Simulation summary

Formula; Symmetry; System; Theory; Remark; Result
Ca₄SrO₅; C2/m; -; r2SCAN; -; E_form -3.15 eV/atom
Mg6Ag5Au; Cmmm; -; r2SCAN; -; "Ag 4d orbital occupancy per atom 9.9; Ag 4d-band center vs. E_F (occupied states) -5.39 eV; Au 5d orbital occupancy per atom 9.8; Au 5d-band center vs. E_F (occupied states) -5.07 eV"
AuTi₄SbN₂; P6̄m2; lead atom occupying an antimony lattice site, substituted fraction x = 1/4; HSE06; -; energy of substitution 0.54 eV
NbHfMgC; P2/c; 2:2 superlattice; PBEsol; -; V/N 16.6 Å³/atom
IrCo₂Hf₃; Cmmm; -; r2SCAN; -; "wavelength at the reflectance minimum 580 nm; reflectivity at the dip 42 %"
amorphous In70Ga30 oxide; -; -; r2SCAN; a learned potential made the glass; low-frequency dielectric constant 15.2
AgGeSbO₅; C2/c; germanium on the antimony site; r²SCAN with HSE06 band edges; further charges may be stable; "unpaired electron count at charge 0 1; unpaired electron count at charge -1 0.00"
Cu2ZnGeTe3S; Cm; -; r²SCAN + SOC; The undoped crystal's own electrons and holes change the coefficient by 10 μV/K or more up to 10¹⁹ per cm³ at 300 K, up to 10²⁰ at 600 K and up to 10²⁰ at 900 K, and the second set's often at heavier doping and lower temperature too. Those values, of which some even have their sign reversed, hang on the overlap, and on giving electrons and holes the same relaxation time. r2SCAN can close a real gap. HSE06 gives these bands a gap of 0.41 eV; "smallest principal value of intrinsic σ/τ at 300 K 1.5 ×10¹⁸ per Ω m s; smallest principal value of intrinsic σ/τ at 600 K 2.9 ×10¹⁸ per Ω m s; smallest principal value of intrinsic σ/τ at 900 K 5.0 ×10¹⁸ per Ω m s"
Ti₂Te; Pnnm; -; r2SCAN; -; Ti–Te nearest-neighbor distance 2.74 Å
AgCsF₂; R3̄m; -; DD-r²SCANH+SOC; -; computed band gap E_g 7.06 eV
WPt9Al2; P4/mmm; -; r2SCAN; -; DOS(E_F) 0.49 per eV per atom
amorphous SnO₂-GeO₂-WO₃ (28 mol% GeO₂ and 20 mol% WO₃, balance SnO₂); -; -; r²SCAN with HSE06's shift; a learned potential made the glass; "computed Tauc optical gap 3.61 eV; refractive index (633 nm) 1.957"